Ti3GeC2 (P63/mmc); vdW-DF-cx; unit cell volume: 144.8 Å³; number of atoms in the cell: 12
BaB2ZrO6 (R-3); PBEsol; unit cell volume (hexagonal axes): 390.7 Å³; number of formula units Z: 3